Task: estimate the r2SCAN meta-GGA result for monoclinic cadmium orthotellurate.
Answer: volume of the conventional unit cell 251.0 Å³ and number of atoms in the cell 20

Q: What does DFT-LDA give for half-Heusler MgCuSn?
A: The volume of the conventional unit cell is 224.3 Å³, the number of atoms in the cell is 12 and the volume per atom is 18.69 Å³.

Q: What does DFT (PBEsol) give for Ir2CuZn5 (I4/mmm)?
A: The volume of the conventional unit cell is 210.3 Å³, the number of atoms in the cell is 16 and the volume per atom is 13.14 Å³.

Q: What does r2SCAN meta-GGA give for orthorhombic silver tantalate (Pnma, #62)?
A: The volume of the conventional unit cell is 242.4 Å³ and the number of formula units Z is 4.

Q: What does r2SCAN meta-GGA give for ScB4 (P4/mbm)?
A: The volume of the conventional unit cell (20 atoms) is 187.6 Å³.

Task: estimate the MACE-MPA-0 (machine-learned potential) result for tetragonal HfInN2 (P4/mmm, #123).
Answer: volume of the conventional unit cell (Z = 1) 49.48 Å³ and volume per atom 12.37 Å³

Q: What does DFT (PBE) give for monoclinic HfSi2GeO8 (Cm, #8)?
A: The volume of the conventional unit cell is 256.0 Å³ and the number of atoms in the cell is 24.

Q: What does r2SCAN meta-GGA give for cubic Sc3AlO (Pm-3m, #221)?
A: The volume of the conventional unit cell (Z = 1) is 83.50 Å³ and the volume per atom is 16.70 Å³.

Q: What does r2SCAN meta-GGA give for orthorhombic SrScZn4 (Pmmm, #47)?
A: The volume of the conventional unit cell is 121.5 Å³ and the number of atoms in the cell is 6.

Q: What does DFT (PBEsol) give for rhombohedral IrRuNi6Ge2Si6 (R3, #146)?
A: The volume of the conventional unit cell (hexagonal axes, Z = 3) is 573.3 Å³ and the volume per atom is 11.94 Å³.

Task: estimate the r2SCAN meta-GGA result for tetragonal SrAg2S2 (I41/amd, #141).
Answer: volume of the conventional unit cell 478.1 Å³, number of formula units Z 4 and volume per atom 23.91 Å³

Task: estimate the DFT (PBEsol) result for tetragonal MgAs2 (I4122, #98).
Answer: volume of the conventional unit cell (12 atoms) 284.3 Å³